1. rhombohedral boron oxide (space group No. 146): r2SCAN volume of the unit cell (hexagonal axes) 923.9 Å³, number of formula units Z 9
2. hexagonal NbNi2As3 (space group No. 187): r2SCAN+rVV10 volume of the unit cell 90.42 Å³, number of formula units Z 1
3. δ′-niobium nitride (space group No. 194): PET-OMAD-S (machine-learned potential) volume of the unit cell 41.80 Å³, number of atoms in the cell 4
4. trigonal La2Co3 (space group No. 164): PBE volume of the unit cell (Z = 1) 117.0 Å³, volume per atom 23.40 Å³
5. NaCuH3 (space group Pm-3m): r2SCAN volume of the unit cell (Z = 1) 41.50 Å³
6. orthorhombic NbAsS (space group No. 71): PBEsol volume of the unit cell 204.3 Å³, number of atoms in the cell 12
7. orthorhombic MnFe3 (space group No. 65): PBE volume of the unit cell 90.06 Å³, number of formula units Z 2, volume per atom 11.26 Å³
8. gamma-CuI (space group F-43m): PET-OMat-S (machine-learned potential) volume of the unit cell (Z = 4) 222.8 Å³